Simulation summary

We ran r2SCAN on HfLa₂O₅ (C2/c) and found that its electron effective mass m* is 0.88 m₀.

When Pd2In2O7 (Fd-3m) is calculated with r2SCAN, the electron effective mass m* is 5.60 m₀.

We ran r2SCAN on CuLi₂Br₄ (C2/m) and found that its electron effective mass m* is 11.00 m₀.

When Ca2AlOsO6 (P21/c) is calculated with r2SCAN, the electron effective mass m* is 1.60 m₀.